We ran r²SCAN on TlFeF6 in R-3 and found that its volume of the conventional unit cell (hexagonal axes, Z = 3) is 334.3 Å³.

We ran r²SCAN+rVV10 on Pd3PtTe6Tl2 in #164 and found that its unit cell volume (12 atoms) is 315.8 Å³ and its volume per atom is 26.32 Å³.

We ran GAM on Cd4S4TeZn in #44 and found that its unit cell volume is 552.7 Å³ and its number of formula units Z is 2.

We ran LDA on ordered Mg0.375Zn0.625Se0.25Te0.75 in #160 and found that its unit cell volume (hexagonal axes) is 1310 Å³ and its number of atoms in the cell is 48.

When AlRu2Th2 in #15 is calculated with BEEF-vdW, the unit-cell volume is 438.0 Å³ and the number of formula units Z is 4.

We ran r²SCAN on As11Si15 in #10 and found that its volume of the conventional unit cell is 1303 Å³, its number of formula units Z is 2 and its volume per atom is 25.06 Å³.

We ran r²SCAN on Al2N2Zr3 in #166 and found that its unit cell volume (hexagonal axes, 21 atoms) is 326.1 Å³.

We ran r²SCAN on Cu2NiZr in #59 and found that its unit-cell volume is 1003 Å³ and its number of formula units Z is 18.